PBEsol+DMFT predicts that Bi₂Ru [Pnnm] has a Sommerfeld coefficient γ of 2.001 mJ/(mol K²). DFT-r2SCAN gives RhY₃ [Pnma] an E above hull of 0.0 meV/atom, a cohesive energy of 4.97 eV/atom, a D(EF) of 0.91 per eV per atom, a bare electronic specific heat coefficient γ of 8.60 mJ/(mol K²) and a ρ of 5.63 g/cc. DFT-r2SCAN predicts that As₄MnNi [P2/m] has an E above hull of 27 meV/atom, a cohesive energy of 3.49 eV/atom, a D(EF) of 0.37 per eV per atom, a bare electronic specific heat coefficient γ of 5.28 mJ/(mol K²) and a ρ of 6.65 g/cc. PBEsol+DMFT predicts that Nb₃O₈Sr₂ [C2/m] has a Sommerfeld coefficient γ of 18.02 mJ/(mol K²). DFT-r2SCAN gives Co6Ni5Rh [Cmmm] an E above hull of 22 meV/atom, a cohesive energy of 4.76 eV/atom, a D(EF) of 0.80 per eV per atom, a bare electronic specific heat coefficient γ of 22.6 mJ/(mol K²) and a ρ of 9.44 g/cc. r²SCAN+rVV10 predicts that amorphous Zn–Sn–Ga–O (21.9 at.% Zn, 15.7 at.% Sn, 3.7 at.% Ga and 58.8 at.% O) (remark: a learned potential made the glass) has a S_vib at T = 300 K of 2.59 k_B per atom and a zero-point energy (ZPE) of 63.6 meV/atom. PBEsol+DMFT at 600 K with a fixed double counting predicts that C₂NbTi₃ [R3̄m] has a smaller of the magnetic-ion shares of the valence and conduction band edge states in DMFT, taken as 0 when no gap exists or a wide band sets it of 0.00 % and an electronic heat capacity coefficient by DMFT of 11.46 mJ/(mol K²). DFT-PBEsol gives Ba₂FN [R3̄m] a lowest ω_opt(Γ) (< 0 if imaginary) of 41.87 cm^-1, a linear CTE α_avg (300 K) of 21.02 ×10⁻⁶ K⁻¹, a basal-plane linear expansion coefficient α⊥ at 300 K of 16.16 ×10⁻⁶ K⁻¹, a linear thermal expansivity along c at 300 K of 30.75 ×10⁻⁶ K⁻¹, a Grüneisen parameter at 300 K of 1.896 and a constant-pressure heat capacity at 300 K of 98.32 J/(mol K). PBEsol+DMFT gives Nb2Tl [I4/mmm] a Sommerfeld coefficient γ of 5.841 mJ/(mol K²). DFT-r2SCAN gives ScMg8Au6 [R-3] an E above hull of 35 meV/atom, a cohesive energy of 3.11 eV/atom, a D(EF) of 0.37 per eV per atom, a bare electronic specific heat coefficient γ of 13.1 mJ/(mol K²), a ρ of 7.80 g/cc and a DFT+SOC formation energy of -0.587 eV/atom. DFT-r2SCAN predicts that CaMgSc [P4/nmm] has an E above hull of 49 meV/atom, a cohesive energy of 2.62 eV/atom, a D(EF) of 0.59 per eV per atom, a bare electronic specific heat coefficient γ of 4.20 mJ/(mol K²) and a ρ of 2.06 g/cc. DFT-r2SCAN predicts that Sc5Co2RhIn2 [P4/mbm] has an E above hull of 136 meV/atom, a cohesive energy of 4.43 eV/atom, a D(EF) of 0.45 per eV per atom, a bare electronic specific heat coefficient γ of 10.7 mJ/(mol K²) and a ρ of 5.96 g/cc. PBEsol+DMFT predicts that a (100)-oriented film of In₅Ti₂ (approx. thickness 10 Å, Ga instead of the outermost In) has a Sommerfeld coefficient γ of 22.918 mJ/(mol K²). PBEsol+DMFT predicts that Na₂NiO₄Zn [P2/m] (+1.2% uniaxial strain parallel to [100]) has a Sommerfeld coefficient γ of 11.168 mJ/(mol K²). DFT-r2SCAN predicts that Al₄Ga₄Mg₅ [I4/m] has an E above hull of 28 meV/atom, a cohesive energy of 2.73 eV/atom, a D(EF) of 0.35 per eV per atom, a bare electronic specific heat coefficient γ of 10.7 mJ/(mol K²) and a ρ of 3.47 g/cc. PBEsol+DMFT predicts that AuFe₄Mo [F4̄3m] ((001) plane strained biaxially by +2%, remaining dimensions unchanged) has a Sommerfeld coefficient γ of 98.82 mJ/(mol K²). r²SCAN+U gives MnO₅Ti₂ [Cmcm] a vibrational entropy at 50 K of 5.6 J/(mol K), a vibrational entropy at 100 K of 29.6 J/(mol K), a vibrational entropy at 200 K of 89.6 J/(mol K), a vibrational entropy at 298 K of 143.2 J/(mol K), a vibrational entropy at 600 K of 262.4 J/(mol K) and a vibrational entropy at 1000 K of 359.2 J/(mol K). DFT-r2SCAN predicts that Ca₂Ga₄MgPd₃ [P4̄m2] has an E above hull of 67 meV/atom, a cohesive energy of 3.60 eV/atom, a D(EF) of 0.52 per eV per atom, a bare electronic specific heat coefficient γ of 12.1 mJ/(mol K²) and a ρ of 6.03 g/cc. PBEsol+DMFT predicts that Co₆Pt₅Ti [Cmmm] has a Sommerfeld coefficient γ of 169.9 mJ/(mol K²). DFT-r2SCAN gives KNa₁₁ [P6/mmm] an E above hull of 16 meV/atom, a cohesive energy of 1.04 eV/atom, a D(EF) of 0.46 per eV per atom, a bare electronic specific heat coefficient γ of 13.0 mJ/(mol K²) and a ρ of 1.00 g/cc. r²SCAN+rVV10 gives GaO₈Pt₃ [R3̄m] an E above hull of 134 meV/atom, a cohesive energy of 4.50 eV/atom, a D(EF) of 0.51 per eV per atom, a bare electronic specific heat coefficient γ of 14.3 mJ/(mol K²), a ρ of 9.37 g/cc and a DFT+SOC formation energy of -0.845 eV/atom. DFT-r2SCAN predicts that TiV12Al3 [Pmmm] has an E above hull of 96 meV/atom, a cohesive energy of 4.59 eV/atom, a D(EF) of 0.95 per eV per atom, a bare electronic specific heat coefficient γ of 35.8 mJ/(mol K²) and a ρ of 5.50 g/cc. DFT-r2SCAN gives CuMnNaSSe₂ [Cmcm] an E above hull of 50 meV/atom, a cohesive energy of 3.44 eV/atom, a D(EF) of 0.31 per eV per atom, a bare electronic specific heat coefficient γ of 4.38 mJ/(mol K²) and a ρ of 4.73 g/cc. r²SCAN+rVV10 gives AgAlIn₄Te₈ [P4̄2m] a CV at 50 K of 176 J/(mol K), a CV at 100 K of 272 J/(mol K), a CV at 200 K of 325 J/(mol K), a CV at 298 K of 337 J/(mol K), a CV at 600 K of 346 J/(mol K) and a CV at 1000 K of 349 J/(mol K). PBEsol+DMFT at 600 K with a fixed double counting gives Ti6Mn9Ga2Si [P-3m1] (double counting: fixed, bands: pbesol, kelvin: 600) a smaller of the magnetic-ion shares of the valence and conduction band edge states in DMFT, taken as 0 when no gap exists or a wide band sets it of 0.00 % and an electronic heat capacity coefficient by DMFT of 104 mJ/(mol K²). DFT-r2SCAN predicts that Al₂NbPd₉ [P4/mmm] has an E above hull of 6 meV/atom, a cohesive energy of 4.80 eV/atom, a D(EF) of 0.35 per eV per atom, a bare electronic specific heat coefficient γ of 10.0 mJ/(mol K²) and a ρ of 10.35 g/cc. DFT-r2SCAN gives NiPt₅V₄ [P4/mmm] an E above hull of 65 meV/atom, a cohesive energy of 5.72 eV/atom, a D(EF) of 0.76 per eV per atom, a bare electronic specific heat coefficient γ of 17.9 mJ/(mol K²), a ρ of 14.76 g/cc and a DFT+SOC formation energy of -0.537 eV/atom. DFT-r2SCAN gives CoNi₂V [P4/mmm] an E above hull of 49 meV/atom, a cohesive energy of 4.80 eV/atom, a D(EF) of 0.60 per eV per atom, a bare electronic specific heat coefficient γ of 5.60 mJ/(mol K²) and a ρ of 8.68 g/cc. DFT-r2SCAN predicts that VMnFe [P3m1] has an E above hull of 42 meV/atom, a cohesive energy of 4.31 eV/atom, a D(EF) of 0.41 per eV per atom, a bare electronic specific heat coefficient γ of 2.91 mJ/(mol K²) and a ρ of 7.17 g/cc. DFT-r2SCAN predicts that CaCoGa₂Zn [P4/mmm] has an E above hull of 127 meV/atom, a cohesive energy of 3.05 eV/atom, a D(EF) of 0.26 per eV per atom, a bare electronic specific heat coefficient γ of 3.05 mJ/(mol K²) and a ρ of 5.36 g/cc. DFT-r2SCAN predicts that IrPtW₂ [P4/mmm] has a S_298.15 of 144.32 J/(mol K). r²SCAN+rVV10 gives amorphous Sb50S25Se25 (remark: a learned potential made the glass) a S_vib at T = 300 K of 5.09 k_B per atom and a zero-point energy (ZPE) of 25.2 meV/atom.